formula & symmetry & system & functional & remark & surface energy γ [J m⁻²] \\
\hline
K6Si2OS6 & P21/c & (010) surface, ending in K over S and K & r²SCAN+rVV10 & - & 0.3 \\
Au3ZnSn3 & R-3 & (11-20) surface, 7.9 Å film & r²SCAN+SOC & - & 0.5 \\
ScGeTe$_{4}$(041) slab & Cmc2$_{1}$ & - & r²SCAN+D4 & - & 0.2 \\
cubic perovskite YRh$_{3}$B(310) slab & - & - & DFT-PBEsol & - & 2.5 \\
zirconium arsenide (Zr$_{3}$As) & P4/nmm & (001) slab & DFT-r2SCAN & - & 0.6 \\
VReSi₄ & P2₁/m & (102) surface & DFT-r2SCAN & - & 2.1 \\
intermetallic TaPd$_{12}$Al$_{3}$(112) slab & P4/mmm & - & DFT-r2SCAN & - & 1.8 \\
Fe3Ge & Pm-3m & (111) surface & DFT-r2SCAN & - & 1.8 \\
NaSbSeS(110) slab & Cc & - & r²SCAN+rVV10 & - & 0.3 \\
lanthanum thorium selenide (La$_{2}$ThSe$_{5}$) & Pnma & (110) slab & DFT-r2SCAN & - & 0.6 \\
wolframite-type ScNbO$_{4}$(010) slab & - & 5.7 Å thick layer & DFT-PBEsol & doubtful: the cells may differ in a second way, such as a distortion that only some of them made, so their differences needn't come from the stated change & 0.8 \\
Ba3NF3 & P21/m & (100) surface & DFT-r2SCAN & - & 0.3 \\
cubic PtBi$_{2}$(210) slab & - & - & DFT-r2SCAN & - & 0.7 \\
Fe13Si2 & P-1 & (-111) surface & DFT-r2SCAN & - & 2.5 \\
magnesium carbide (Mg$_{2}$C$_{3}$) & C2/m & (100) slab, 9.3 Å thick layer & DFT-PBEsol & - & 1.8 \\
Zr2PdGa3 & Cm & (31-2) surface & DFT-r2SCAN & - & 1.6 \\
YB$_{3}$O$_{6}$(110) slab & P-1 & - & r²SCAN+rVV10 & - & 0.8 \\
intermetallic YSc$_{2}$Al(110) slab & P4mm & 11.7 Å thick layer & PET-OMat-S (machine-learned potential) & - & 1.0 \\
CsBa$_{2}$SiO$_{4}$F(101) slab & I4/mcm & - & DFT-r2SCAN & - & 0.6 \\
Heusler Rh2MnSn & Fm-3m & (110) surface, ending in Rh2MnSn over Rh2MnSn & DFT-r2SCAN & - & 1.6 \\
Sc$_{5}$Sb$_{4}$Se(001) slab & Immm & 10.1 Å thick layer & DFT-r2SCAN & - & 1.1 \\
intermetallic TiBi$_{2}$(001) slab & Fddd & - & DFT-r2SCAN & - & 0.7 \\
bismuth gallium chloride (BiGaCl$_{6}$) & Cm & (130) slab & r²SCAN+rVV10 & - & 0.2 \\
intermetallic Pd$_{8}$Au$_{2}$Al(010) slab & C2/m & - & DFT-r2SCAN & - & 1.6 \\
cesium strontium bromide (CsSrBr$_{3}$) & Pnma & (100) slab & DFT-r2SCAN & - & 0.2 \\
lutetium aluminum oxide (LuAlO$_{3}$) & Ia-3 & (100) slab & DFT-r2SCAN & - & 1.7 \\
intermetallic TaNb$_{2}$Mo$_{3}$(103) slab & P4/mmm & outermost layer TaNb$_{2}$Mo$_{3}$, subsurface TaNb$_{2}$Mo$_{3}$ & DFT-r2SCAN & - & 2.8 \\
ScZr8 & P6/mmm & (10-10) surface, 22.3 Å film & HSE12 & doubtful: it includes the strain energy of another functional's geometry & 2.2 \\
beryllium zinc phosphide (Be$_{3}$Zn$_{3}$P$_{4}$) & Pmm2 & (102) slab & DFT-PBEsol & - & 0.6 \\
iron gallium boride (Fe$_{10}$GaB$_{3}$) & Fm-3m & (110) slab & DFT-r2SCAN & - & 2.3 \\
zinc aluminum silicide (ZnAl$_{6}$Si$_{2}$) & C2/m & (010) slab & r²SCAN+rVV10 & - & 1.0 \\
BeCN$_{2}$(112) slab & I-4m2 & - & DFT-r2SCAN & - & 0.6 \\